{"formula": "Ti6V2CN3", "sg": "Cm, #8", "case": "P_N center (site 2 of 3), 11.1% P", "xc": "PBEsol", "density of states within about 0.4 eV of the Fermi energy [states/eV per atom]": 0.654}